Calculated properties

With r2SCAN+rVV10, we obtain for monoclinic TlCrGeTe3 in P21/m, monoclinic a plasma frequency of 0.50 eV, a Fermi velocity vF (rms) of 2.37 ×10⁵ m/s, a resistivity–mean free path product (ρλ) of 503 ×10⁻¹⁶ Ω m², a minimum plasma energy ħω_p of 0.41 eV, an ωp,max of 0.59 eV and a ρ0λ along the best axis of 396 ×10⁻¹⁶ Ω m².